Simulation summary

At the r2SCAN+rVV10 level, SrSb2 [P21/m] shows a plasmonic quality −ε1/ε2 at 532 nm of 0.00, a reflectance at 532 nm of 48 %, a transmittance of daylight through a film 10 nm thick of 24 % and a contrast of the reflectance between polarisations at 532 nm of 9 points.